Computed values

[G0W0 with the Wannier-Mott model (from r²SCAN)] Cd(OH)Br (space group R3m): energy of the lowest direct exciton by G0W0 and the Bethe-Salpeter equation = 3.64 eV